r2SCAN+rVV10 with HSE06 band edges gives Cu(111) on a BAsO$_{4}$(100) substrate (remark: this method failed a lab check: a barrier's change between two metals on one substrate) an electron barrier height of 1.57 eV and a hole barrier height of 5.18 eV.